DFT results

crystal, symmetry, theory, result
La2MgAg2, P4/mbm, r²SCAN, volume of the conventional unit cell 278.1 Å³; number of atoms in the cell 10
Ta2Ru2RhCo3, C2/m, r2SCAN+SOC, cell volume V 211.6 Å³; number of atoms in the cell 16
CsBr2F, Cm, r2SCAN+rVV10, unit cell volume (16 atoms) 556.8 Å³
MnFeAu4Pd3, Cm, HSE, unit cell volume (18 atoms) 290.9 Å³
Ba2ZnF6, P-3m1, PET-MAD-S 1.6 (machine-learned potential), conventional cell volume 130.4 Å³; number of formula units Z 1; volume per atom 14.48 Å³
Ru7Rh, P-6m2, GGA-PBEsol, volume of the conventional unit cell 106.7 Å³; number of atoms in the cell 8; volume per atom 13.33 Å³
cubic CsPbCl3, Pm-3m, PET-OMat-S (machine-learned potential), volume of the conventional unit cell (Z = 1) 188.6 Å³
MgZnHf4O10, Amm2, MACE-MPA-0 (machine-learned potential), conventional cell volume 437.2 Å³; number of formula units Z 2
calciotantite (CaTa4O11), -, rVV10, unit cell volume 426.6 Å³; number of formula units Z 2
zinc-blende indium phosphide, -, GGA-PBEsol, unit-cell volume (8 atoms) 202.6 Å³
Li2HgSnS3Te, Cm, GGA-PBEsol, cell volume (Z = 2) 389.8 Å³
Sc2Ni2O7, Fd-3m, r²SCAN, unit cell volume 850.0 Å³; number of atoms in the cell 88; volume per atom 9.659 Å³